At the DFT-r2SCAN level, a (100)-oriented Sc₂Sb surface [P4/nmm] (Sc₂Sb termination above Sc₂Sb) shows a surface energy of 1.18 J m-2.